Calculated properties

crystal, space group, case, functional, result
Cu3NbTeSe3, R3m, -, r²SCAN, no 2.714; refractive index for light polarized along the c axis 2.763
BaMnAgP, P4/nmm, -, r2SCAN + SOC, anisotropy energy E_ani 0.090 meV per magnetic atom
3C-SiC, F-43m, O on C's site next to O on C's site, r²SCAN, "lowest calculated energy vs. the NN pair (charge +4, separation 4.36 Å) -0.40 eV"
Ag2Cu2TeO6, -, "(010)-oriented slab, about 9 Å thick (on the ordered crystal's own axes), with Cr for the outermost Cu", BEEF-vdW, magnetization M 0.27 μB per atom
KHgFe2I8, "P-1, No. 2", Fe-57 Mossbauer data, r2SCAN+rVV10, Fe isomer shift δ (vs. α-Fe) 0.49 mm/s; quadrupolar splitting for Fe 1.03 mm/s; Vzz at the Fe nucleus 6.09 ×10²¹ V/m²; asymmetry parameter of the electric field gradient at Fe 0.31; integrated spin magnetisation in the sphere centred on the iron site 3.61 μB
CuPO4, "Pnma, No. 62", -, r²SCAN, average electron effective mass 0.54 m_e
cubic GeTe(110) grown on pyrochlore La2Zr2O7(110), -, -, r2SCAN+rVV10, ideal work of separation 0.524 J/m^2; shortest nearest-neighbor distance across the interface 1.83 angstrom; interface dipole potential step ΔV 1.31 eV
BiInTe2, "R3m, No. 160", at 300 K, r2SCAN+rVV10, frequency at 50% cumulative lattice thermal conductivity 29 cm^-1; frequency at 90% cumulative lattice thermal conductivity 87 cm^-1
Zr4O5N2, "I4cm, No. 108", at 600 K, r²SCAN, intragrain lattice thermal conductivity along a for a grain size of 100 nm 2.9 W m-1 K-1; b-axis lattice thermal conductivity of a single 100 nm grain 2.9 W m-1 K-1; κL along c in a single 100 nm grain 3.1 W m-1 K-1
BaTiSeS2, "C2221, No. 20", -, r²SCAN, calculated bandgap energy 0.00 eV
zircon-type LuAsO4, -, -, r²SCAN, "κL along the highest-κ direction at 300 K (r2SCAN, BTE) 12.43 W m-1 K-1"
NbRe2S2Se4, "P3m1, No. 156", -, rev-vdW-DF2, heat of formation -0.48 eV atom⁻¹
BaZnP2O7, P-1, -, r²SCAN, isochoric specific heat capacity (298 K) 0.490 J g⁻¹ K⁻¹
NiTa2O6, P42/mnm, -, r2SCAN+U, energy above hull (E_hull) 0.0 meV per atom; theoretical density 8.41 g/cm³; formation enthalpy with spin-orbit coupling -2.791 eV atom⁻¹
PF3, Ama2, -, GW (G₀W₀@HSE06), calculated bandgap energy 10.60 eV
TaPd12Sn3, "P4/mmm, No. 123", -, r²SCAN, electron occupation of the 5d subshell per tantalum atom 3.6; centroid of the occupied Ta 5d PDOS (EF = 0) -3.87 eV; electron occupation of the 4d subshell per palladium atom 9.3; centroid of the occupied Pd 4d PDOS (EF = 0) -3.37 eV; electron occupation of the 5s subshell per tin atom 1.4; centroid of the occupied Sn 5s PDOS (EF = 0) -7.99 eV